Computed values

Formula, Symmetry, Theory, Result, measured
BaCaCl4, "C2/c, no. 15", "PBEsol, fully quasi-harmonic", "mean linear thermal expansion coefficient at 300 K (full QHA, PBEsol) 22.4 ×10⁻⁶ K⁻¹", -
Pd3Ga7, "Im-3m, no. 229", DFT (PBEsol), "mean linear thermal expansion coefficient at 300 K (full QHA, PBEsol) 13.1 ×10⁻⁶ K⁻¹; degree of compensation of positive thermal expansion by NTE modes at T = 300 K, calculated with PBEsol 5 %", -
Mo2Zn9Al3, "P-3m1, no. 164", DFT (PBEsol), "mean linear thermal expansion coefficient at 300 K (full QHA, PBEsol) 12.1 ×10⁻⁶ K⁻¹; degree of compensation of positive thermal expansion by NTE modes at T = 300 K, calculated with PBEsol 0.0 %; mean linear CTE mismatch vs 21 × 10⁻⁶/K at 300 K (PBEsol) 9.5 ×10⁻⁶ K⁻¹", -
Cs2MgHgF6, "Fm-3m, no. 225", DFT (PBEsol), "mean linear thermal expansion coefficient at 300 K (full QHA, PBEsol) 23.7 ×10⁻⁶ K⁻¹; proportion of the positive thermal expansion contribution cancelled by negative-Grüneisen phonons at 300 K in PBEsol 0.0 %", -
CaAu2Si2, "I4/mmm, no. 139", DFT (PBEsol), "mean linear thermal expansion coefficient at 300 K (full QHA, PBEsol) 16.3 ×10⁻⁶ K⁻¹; degree of compensation of positive thermal expansion by NTE modes at T = 300 K, calculated with PBEsol 0.0 %", -
VMo2C2, Cmc21, DFT (PBEsol), "mean linear thermal expansion coefficient at 300 K (full QHA, PBEsol) 5.1 ×10⁻⁶ K⁻¹; proportion of the positive thermal expansion contribution cancelled by negative-Grüneisen phonons at 300 K in PBEsol 0.0 %", -
Nd2BiN, "P4/nmm, no. 129", "PBEsol, fully quasi-harmonic", "mean linear thermal expansion coefficient at 300 K (full QHA, PBEsol) 9.8 ×10⁻⁶ K⁻¹", -
Tl3PbBi, "I4mm, no. 107", DFT (PBEsol), "mean linear thermal expansion coefficient at 300 K (full QHA, PBEsol) 34.5 ×10⁻⁶ K⁻¹; degree of compensation of positive thermal expansion by NTE modes at T = 300 K, calculated with PBEsol 0.0 %; (∂T/∂P)_S at 300 K from PBEsol 16.5 K/GPa", -
TaB, "Pnma, no. 62", "PBEsol, fully quasi-harmonic", "mean linear thermal expansion coefficient at 300 K (full QHA, PBEsol) 5.0 ×10⁻⁶ K⁻¹", -
zircon-type ScPO4, -, "PBEsol, fully quasi-harmonic", "mean linear thermal expansion coefficient at 300 K (full QHA, PBEsol) 5.6 ×10⁻⁶ K⁻¹", "linear thermal expansion coefficient 5.5 10⁻⁶/K (zircon, 293 to 1473 K, average over axes, high-temperature XRD)"
SmZn2Ge2, "I4/mmm, no. 139", DFT (PBEsol), "mean linear thermal expansion coefficient at 300 K (full QHA, PBEsol) 19.1 ×10⁻⁶ K⁻¹; degree of compensation of positive thermal expansion by NTE modes at T = 300 K, calculated with PBEsol 0.0 %", -
Li2B4O7, "I41cd, no. 110", DFT (PBEsol), "mean linear thermal expansion coefficient at 300 K (full QHA, PBEsol) -1.5 ×10⁻⁶ K⁻¹; proportion of the positive thermal expansion contribution cancelled by negative-Grüneisen phonons at 300 K in PBEsol 134 %", "linear thermal expansion coefficient 3.7 10⁻⁶/K (single crystal, along c, 293 to 308 K)"
HoPd2Ge2, "I4/mmm, no. 139", DFT (PBEsol), "mean linear thermal expansion coefficient at 300 K (full QHA, PBEsol) 13.9 ×10⁻⁶ K⁻¹; degree of compensation of positive thermal expansion by NTE modes at T = 300 K, calculated with PBEsol 0.0 %", -
BaOsPF, "P4/nmm, no. 129", "PBEsol, fully quasi-harmonic", "mean linear thermal expansion coefficient at 300 K (full QHA, PBEsol) 10.2 ×10⁻⁶ K⁻¹", -
BeSiO3, "Aem2, no. 39", "PBEsol, fully quasi-harmonic", "mean linear thermal expansion coefficient at 300 K (full QHA, PBEsol) 3.2 ×10⁻⁶ K⁻¹", -
Zr3Si2, P4/mbm, DFT (PBEsol), "mean linear thermal expansion coefficient at 300 K (full QHA, PBEsol) 7.3 ×10⁻⁶ K⁻¹; degree of compensation of positive thermal expansion by NTE modes at T = 300 K, calculated with PBEsol 0.0 %", -
SmNbO4, "C2/c, no. 15", DFT (PBEsol), "mean linear thermal expansion coefficient at 300 K (full QHA, PBEsol) 10.7 ×10⁻⁶ K⁻¹; proportion of the positive thermal expansion contribution cancelled by negative-Grüneisen phonons at 300 K in PBEsol 0.0 %", -
RbMoRe2As3, "P21/m, no. 11", DFT (PBEsol), "mean linear thermal expansion coefficient at 300 K (full QHA, PBEsol) 23.3 ×10⁻⁶ K⁻¹; degree of compensation of positive thermal expansion by NTE modes at T = 300 K, calculated with PBEsol 0.0 %", -
Pt3Ga7, "Im-3m, no. 229", DFT (PBEsol), "mean linear thermal expansion coefficient at 300 K (full QHA, PBEsol) 11.5 ×10⁻⁶ K⁻¹; degree of compensation of positive thermal expansion by NTE modes at T = 300 K, calculated with PBEsol 4 %", -
Zr5GeSb3, P63/mcm, DFT (PBEsol), "mean linear thermal expansion coefficient at 300 K (full QHA, PBEsol) 9.7 ×10⁻⁶ K⁻¹; degree of compensation of positive thermal expansion by NTE modes at T = 300 K, calculated with PBEsol 0.0 %", -
U2OsC2, "I4/mmm, no. 139", "PBEsol, fully quasi-harmonic", "mean linear thermal expansion coefficient at 300 K (full QHA, PBEsol) 5.8 ×10⁻⁶ K⁻¹", -
Nb2BN, "Cmcm, no. 63", "PBEsol, fully quasi-harmonic", "mean linear thermal expansion coefficient at 300 K (full QHA, PBEsol) 6.0 ×10⁻⁶ K⁻¹", -
Y4MgRh6Ge6, "Im-3m, no. 229", DFT (PBEsol), "mean linear thermal expansion coefficient at 300 K (full QHA, PBEsol) 10.8 ×10⁻⁶ K⁻¹; degree of compensation of positive thermal expansion by NTE modes at T = 300 K, calculated with PBEsol 0.0 %", -
Zr5SiSb3, "P63/mcm, no. 193", DFT (PBEsol), "mean linear thermal expansion coefficient at 300 K (full QHA, PBEsol) 9.5 ×10⁻⁶ K⁻¹; degree of compensation of positive thermal expansion by NTE modes at T = 300 K, calculated with PBEsol 0.0 %", -